According to r2SCAN+rVV10, BeO(11-20)/VN(100) (remark: this method missed its lab check) has a film's through-thickness static dielectric constant κ of 6.70.